Calculated properties

Crystal	Space group	Method	Remark	Total spin moment [μB/formula unit]
PtZn6O8	Fm-3m	HSE	-	0.00
actinium sesquioxide (Ac2O3)	P-3m1	r²SCAN	-	0.00
AlNi8	I4/mmm	HSE	-	5.63
Ni3Pd	R-3m	SCAN	-	2.67
MnCrTa	Imma	WC	other calculations of this phase find no net moment	1.01
Sr3Al2	Cmmm	r²SCAN	-	0.46
CoCa2PO6	Fm-3m	GGA-PBEsol	another spin order may be lower	4.0
Ga2V5C3	R-3m	r²SCAN	-	0.00
Cs3YSb2O6	P-3m1	r2SCAN+rVV10	-	0.00
C8H12FeKN8	C2/c	r2SCAN+rVV10	-	1.00
AcInN2	Pnma	HSE	-	0.00
Ni2PtCu3	P3m1	GGA-PBEsol	another spin order may be lower	0.82
V3Ca5O13	P6_3/m	r²SCAN	-	0.00
NiFe2	Immm	optB86b-vdW	-	5.72
Sc3Mn2Si3	Cmcm	r²SCAN	-	0.00
PtNa2C2	P-3m1	r2SCAN+rVV10	-	0.00
GdBrF	R3m	r2SCAN+rVV10	-	8.00
HfSc3C3	I4_132	r2SCAN+rVV10	the magnetic order is undecided	0.99
sulvanite-type copper tantalum telluride	-	r2SCAN+rVV10	-	0.00
Rb2CuMnCl6	I4/mmm	r2SCAN+U+rVV10	-	4.0
Ca2C3	Cmce	r²SCAN	-	0.00
Al6Hf7	R-3m	r²SCAN	-	0.00
NiPt3	P4/mmm	vdW-DF-C09	-	1.19
SnTi2NbO8	Imm2	GGA-PBE	-	0.19
MoPo2Se2	P-6m2	r2SCAN+rVV10	-	0.00
Sr4SeS3	C2/m	r2SCAN+rVV10	-	0.00
Na2Cu(SO4)2·6H2O	P2_1/c	r²SCAN	-	1.00
OsNiCd2O6	P2_1/c	r²SCAN	-	0.00
CsCu2VTe4	Ama2	GGA-PBE	-	0.00
thallous tungstate (Tl2WO4)	P-3m1	r2SCAN+rVV10	-	0.00
CrCuRbTe2	I-4m2	r²SCAN	another spin order may be lower	4.0
Al2GeSe	R-3m	r²SCAN	-	0.00